Simulation summary

Compound, Symmetry, Case, Theory, Remark, Result
"Si3Ge(112) [diamond structure (110)]/InGaP2(100) [zincblende (110)] heterojunction, lattice match 2", -, -, HSE06, not checked against measurements, valence-band offset (Si3Ge minus InGaP2) 0.36 eV; conduction-band offset (Si3Ge minus InGaP2) -0.60 eV
AuCu2Pd9, "P4/mmm, tetragonal", -, r²SCAN, -, first-neighbor distance r(Pd–Cu) 2.70 Å; shortest Pd–Pd bond length 2.70 Å; first-neighbor distance r(Pd–Au) 2.75 Å
CrO24P6Ti5, "P1, triclinic", -, HSE06, -, largest magnitude of the magnetisation integrated over one Cr-centred atomic sphere 2.39 μ_B; largest magnitude of the magnetisation integrated over one Ti-centred atomic sphere 1.05 μ_B
ScInS2, R3m, -, r²SCAN, -, first-neighbor distance r(Sc–S) 2.58 Å; first-neighbor distance r(In–S) 3.09 Å
RbKAu2S2, Amm2, -, r²SCAN+rVV10, -, calculated energy band gap 2.30 eV
SrTiSiO5, C2/c, Si vacancy, r²SCAN with HSE06 band edges, -, number of unpaired spins in charge state +4 2; number of unpaired spins in charge state +3 1; number of unpaired spins in charge state +2 0.00; number of unpaired spins in charge state +1 1; number of unpaired spins in charge state -2 0.00; number of unpaired spins in charge state -4 0.00
BaMgSe2, "Pnma, orthorhombic", -, r²SCAN+rVV10, -, mean Bader charge on barium atoms 1.44 e; mean Bader charge on magnesium atoms 1.66 e; mean Bader charge on selenium atoms -1.55 e
SrCuScS3, Cmcm, "Zr on Sc's site, in the growth that favours it most", r²SCAN with HSE06 band edges, further charges may be stable, charge-state +1 formation energy (EF at the VB maximum) -1.09 eV; charge-state 0 formation energy (EF at the VB maximum) 0.47 eV; charge-state -1 formation energy (EF at the VB maximum) 2.88 eV